SrAuSi₃ (I4mm, No. 107) / r²SCAN / cell volume V (10 atoms): 194.1 Å³
Zn₂SeS (P-4m2, No. 115) / r²SCAN / unit cell volume: 84.44 Å³ / number of formula units Z: 1
Ti₃Ni₅P₄ (Pm, No. 6) / PBE / conventional cell volume (Z = 1): 146.2 Å³
A15 Mo3Pt (Pm-3n) / MACE-MPA-0 (machine-learned potential) / unit cell volume: 125.9 Å³ / number of atoms in the cell: 8